DFT results

According to r2SCAN+rVV10, Nb2WS6 in C2/m has a conventional cell volume (Z = 2) of 350.1 Å³ and a volume per atom of 19.45 Å³.
At the r²SCAN level, Nb3AuZn in P213 shows a conventional cell volume (20 atoms) of 338.0 Å³ and a volume per atom of 16.90 Å³.
According to r²SCAN, Cs2PdGeO4 in P4_2/m has a conventional cell volume (Z = 4) of 773.4 Å³.
According to r2SCAN+D3(BJ), yttrium niobate in P2/c has a conventional cell volume (Z = 2) of 145.2 Å³ and a volume per atom of 12.10 Å³.
According to AM05, Ga5PAs4 in I-4m2 has a conventional cell volume of 444.8 Å³ and a number of formula units Z of 2.
According to rev-vdW-DF2, TiVGe in I4/mmm has a conventional cell volume of 181.6 Å³, a number of formula units Z of 4 and a volume per atom of 15.13 Å³.
According to PBEsol, ordered Zr0.25Ti0.75O2 in Pm has a conventional cell volume of 145.0 Å³ and a number of atoms in the cell of 12.
At the r²SCAN level, NbNi4 in I4/m shows a conventional cell volume of 117.5 Å³, a number of formula units Z of 2 and a volume per atom of 11.75 Å³.
At the HSE06 level, PtPdZn in I4mm shows a conventional cell volume of 86.58 Å³, a number of formula units Z of 2 and a volume per atom of 14.43 Å³.
According to PET-MAD-S 1.6 (machine-learned potential), Li2SiO3 in Cmc21 has a conventional cell volume of 233.0 Å³ and a number of atoms in the cell of 24.
According to optB88-vdW, SnGeSb2Te5 in R3m has a conventional cell volume (hexagonal axes, Z = 3) of 917.9 Å³ and a volume per atom of 34.00 Å³.
According to r2SCAN+rVV10, BaCu2SnSe3S in P1 has a conventional cell volume of 205.5 Å³ and a number of formula units Z of 1.